{"compound": "Mn2Co4GaSn", "space_group": "R-3m", "method": "r2SCAN", "energy above hull [meV/atom]": 15, "cohesive energy [eV/atom]": 4.10, "states at Fermi level [per eV per atom]": 0.54, "unenhanced Sommerfeld coefficient [mJ/(mol K²)]": 10.08, "density [g/cm³]": 8.99, "formation energy with spin-orbit coupling [eV/atom]": -0.163}
{"compound": "La2Ir2Si2B", "space_group": "C2/m", "method": "r2SCAN", "energy above hull [meV/atom]": 18, "cohesive energy [eV/atom]": 6.38, "states at Fermi level [per eV per atom]": 0.35, "unenhanced Sommerfeld coefficient [mJ/(mol K²)]": 5.81, "density [g/cm³]": 8.84, "formation energy with spin-orbit coupling [eV/atom]": -1.001}
{"compound": "HfZrTiAg", "space_group": "P4mm", "method": "r2SCAN", "energy above hull [meV/atom]": 40, "cohesive energy [eV/atom]": 4.94, "states at Fermi level [per eV per atom]": 0.72, "unenhanced Sommerfeld coefficient [mJ/(mol K²)]": 6.80, "density [g/cm³]": 8.92, "formation energy with spin-orbit coupling [eV/atom]": -0.038}
{"compound": "YPd3As2", "space_group": "P-3m1", "method": "r2SCAN", "energy above hull [meV/atom]": 80, "cohesive energy [eV/atom]": 4.47, "states at Fermi level [per eV per atom]": 0.49, "unenhanced Sommerfeld coefficient [mJ/(mol K²)]": 6.84, "density [g/cm³]": 8.81}
{"compound": "Ti3Mo3Sb2", "space_group": "R32", "method": "PBEsol+DMFT", "electronic heat capacity coefficient γ [mJ/(mol K²)]": 11.928}
{"compound": "CaAg2In", "space_group": "Fm-3m", "method": "PBEsol", "lowest optical phonon at the zone centre (negative if imaginary) [cm⁻¹]": 70.93, "mean linear thermal expansion coefficient at 300 K [10⁻⁶/K]": 25.99, "mean Grüneisen parameter at 300 K": 2.588, "heat capacity at constant pressure at 300 K [J/(mol K)]": 104.20, "entropy at 298.15 K [J/(mol K)]": 187.80}
{"compound": "AuSn4 with Fe substituted for 2 of the 4 Au atoms", "method": "r2SCAN", "volume change on forming from the elements [%]": -3.10, "heat of formation [eV/atom]": -0.000667, "energy above competing phases [eV/atom]": 0.051}
{"compound": "BaZn3Sb3", "space_group": "P63/m", "method": "r²SCAN+rVV10", "energy above hull [meV/atom]": 103, "cohesive energy [eV/atom]": 2.63, "states at Fermi level [per eV per atom]": 0.38, "unenhanced Sommerfeld coefficient [mJ/(mol K²)]": 6.16, "density [g/cm³]": 5.42, "formation energy with spin-orbit coupling [eV/atom]": -0.395}
{"compound": "Bi3MgZn2O8", "space_group": "P-1", "method": "r2SCAN", "energy above hull [meV/atom]": 78, "cohesive energy [eV/atom]": 3.96, "states at Fermi level [per eV per atom]": 0.20, "unenhanced Sommerfeld coefficient [mJ/(mol K²)]": 6.6, "density [g/cm³]": 7.42, "formation energy with spin-orbit coupling [eV/atom]": -1.419}
{"compound": "CoNi2Pt", "space_group": "Pmm2", "method": "r2SCAN", "energy above hull [meV/atom]": 42, "cohesive energy [eV/atom]": 4.99, "states at Fermi level [per eV per atom]": 1.04, "unenhanced Sommerfeld coefficient [mJ/(mol K²)]": 9.76, "density [g/cm³]": 12.87, "formation energy with spin-orbit coupling [eV/atom]": -0.058}
{"compound": "La4ZnSn3", "space_group": "Pmm2", "method": "r2SCAN", "energy above hull [meV/atom]": 77, "cohesive energy [eV/atom]": 4.15, "states at Fermi level [per eV per atom]": 0.54, "unenhanced Sommerfeld coefficient [mJ/(mol K²)]": 10.24, "density [g/cm³]": 6.45, "formation energy with spin-orbit coupling [eV/atom]": -0.781}
{"compound": "low-temperature germanium disulfide (GeS2)", "space_group": "Fdd2", "measured": "standard entropy 87.4 J/(mol K) (orthorhombic, 298 K)", "method": "r²SCAN+rVV10, harmonic", "ratio of the lowest phonon gap's upper edge to its lower (1 if there is no gap) by r2SCAN": 1.46, "zero-point energy by r2SCAN [meV per atom]": 44.0, "vibrational entropy at 298 K by r2SCAN [J/(mol K)]": 88.2}
{"compound": "Y3Sc4Se8", "space_group": "C2/m", "method": "r2SCAN", "energy above hull [meV/atom]": 28, "cohesive energy [eV/atom]": 5.22, "states at Fermi level [per eV per atom]": 0.47, "unenhanced Sommerfeld coefficient [mJ/(mol K²)]": 16.7, "density [g/cm³]": 5.12}
{"compound": "HfPd2Cu", "space_group": "Pmmn", "method": "r2SCAN", "energy above hull [meV/atom]": 32, "cohesive energy [eV/atom]": 5.24, "states at Fermi level [per eV per atom]": 0.39, "unenhanced Sommerfeld coefficient [mJ/(mol K²)]": 3.68, "density [g/cm³]": 12.35, "formation energy with spin-orbit coupling [eV/atom]": -0.631}
{"compound": "YCu3P2", "space_group": "P-3m1", "method": "r2SCAN", "energy above hull [meV/atom]": 54, "cohesive energy [eV/atom]": 4.41, "states at Fermi level [per eV per atom]": 0.06, "unenhanced Sommerfeld coefficient [mJ/(mol K²)]": 0.84, "density [g/cm³]": 6.35}
{"compound": "MgIn6Sn2", "space_group": "P-3m1", "method": "r2SCAN", "cohesive energy [eV/atom]": 2.48, "states at Fermi level [per eV per atom]": 0.33, "unenhanced Sommerfeld coefficient [mJ/(mol K²)]": 7.02, "density [g/cm³]": 6.63, "formation energy with spin-orbit coupling [eV/atom]": 0.036}